Mg2 Mo1 O6 U1 [R3] by r2SCAN+U -> U local moment 1.02 Bohr magnetons, Mo local moment 1.73 Bohr magnetons
Pb2NiWO6 (lead nickel tungstate) [Fm-3m] by r2SCAN+U -> electric field gradient (EFG) Vzz at lead nuclei 0.00 ×10²¹ V/m², electric field gradient (EFG) Vzz at nickel nuclei 0.006 ×10²¹ V/m², electric field gradient asymmetry η at the nickel nucleus 0.00, magnitude of CQ(Ni) 0.025 MHz, maximum nickel nuclear quadrupole resonance (NQR) frequency 0.013 MHz, electric field gradient (EFG) Vzz at tungsten nuclei -0.105 ×10²¹ V/m²
O1 S4 Sr5 [I4] by r2SCAN+rVV10 -> energy offset between the first and second valence bands 0.00 eV
Ag2 In1 Zn1 [P4/mmm] by DFT-r2SCAN -> ε2 at 3 eV excluding the intraband (Drude) term 6.7, ε2 at 5 eV excluding the intraband (Drude) term 2.1
Cu1 Pr1 Se2 [P2_1/c] by r2SCAN shifted to the HSE06 gap (remark: 4f levels left out) -> theoretical excess of the optical onset over the energy gap 0.05 eV, optical absorption edge at 10 μm⁻¹ (direct transitions only) 2.43 eV, coefficient of direct absorption for 589 nm light 3.9 per μm, η_max of an ideal 0.5 μm thick solar cell (direct transitions only) 28.1 %
Sr2YAlS5 [Cmc21], holes by HSE06+SOC -> S at carrier concentration 1e+18 cm⁻³ and T = 600 K 623 μV/K, S at carrier concentration 1e+19 cm⁻³ and T = 600 K 426 μV/K, S at carrier concentration 1e+20 cm⁻³ and T = 600 K 238 μV/K, S at carrier concentration 1e+21 cm⁻³ and T = 600 K 104 μV/K
Br5 Cs1 Sr2 [Immm] by r2SCAN+rVV10 -> magnitude of CQ(Sr) 15.7 MHz, maximum strontium nuclear quadrupole resonance (NQR) frequency 2.58 MHz
B4 Lu1 Ti1 [P6/mmm] by DFT-r2SCAN -> E_f -0.93 eV atom⁻¹